Computed values

Calculations on Al3 Fe1 Ge2 Ti3 [P-62m, hexagonal] with DFT (r2SCAN) yield a shear modulus of 76.6 GPa, a Young's modulus of 191 GPa, a Poisson ratio of 0.25, a density of 5.17 g/cm³, a hydrostatic bulk modulus of 125 GPa and a universal anisotropy index of 0.22.
With PET-OMat-S (machine-learned potential), we obtain for CrB-type MoB ((010) biaxial strain, ε_∥ = +1%, ε_⊥ = 0) a lowest optical phonon at the zone centre (negative if imaginary) of 198.4 cm⁻¹.
With PET-OMAD-S (machine-learned potential), we obtain for Nb1 Pd3 Ta1 [Cmcm, orthorhombic] (lattice fixed to that of TaNbAu3) a lowest optical phonon at the zone centre (negative if imaginary) of 59.06 cm⁻¹.
With r2SCAN+rVV10 with HSE06 band edges, we obtain for a Mn_Th center in Br1 N1 Th1 [P4/nmm, tetragonal] (remark: further charges may be stable) an emission width at 300 K (hole capture at charge -2) of 0.57 eV.
With DFT (r2SCAN), we obtain for Cu9 La2 Mg3 [C222, orthorhombic] a reflectance (450 nm) of 59 %, a reflectance (550 nm) of 58 %, a reflectance (633 nm) of 61 % and a reflectance (650 nm) of 63 %.
With DFT (r2SCAN), we obtain for a Ca1 O6 Sr5(111) slab [C2/m, monoclinic] (outermost layer Sr2O2, subsurface SrCaO2) an outer atoms move out from slab middle (O) of -0.17 Å and an outer atoms move out from slab middle (Sr) of -0.03 Å.
Calculations on a Te_Sb center in half-Heusler YNiSb (growth conditions giving the lowest defect formation energy) with r2SCAN with HSE06 band edges yield a formation energy with Fermi level at valence band top (charge +1) of 0.21 eV and a formation energy with Fermi level at valence band top (charge 0) of 0.62 eV.
With r2SCAN+rVV10, we obtain for Sb2 Te3 [P-3m1, trigonal] a states at Fermi level with spin-orbit coupling of 0.001 per eV per atom.
With SOGGA, we obtain for TiPdGe [P-62m] a density of states within about 0.2 eV of the Fermi level of 0.542 states/eV per atom.
Calculations on C1 Mo1 [Cmcm, orthorhombic] with HISS yield a lowest optical phonon at the zone centre (negative if imaginary) of 137.3 cm⁻¹.
Calculations on CaMoN3 [C2/m] with DFT (r2SCAN) yield a bulk modulus of 113 GPa.
Calculations on Ag3PS4 [P-43n] with r2SCAN with spin–orbit coupling (remark: The undoped crystal's own electrons and holes change the coefficient by 10 μV/K or more up to 10¹⁸ per cm³ at 900 K, and the second set's often at heavier doping and lower temperature too. Those values hang on the gap, and on giving electrons and holes the same relaxation time. r2SCAN usually makes a gap too narrow. HSE06 gives these bands a gap of 1.86 eV) yield a undoped Seebeck coefficient with scattering by density of states (900 K) of -654 μV/K.